Simulation summary

Ca2MgSb2 (Cmc21, No. 36) by r²SCAN+rVV10 => upper bound to the double-well depth of the polar distortion 40.1 meV atom⁻¹, excess energy of the non-polar reference phase over the polar crystal 40.1 meV atom⁻¹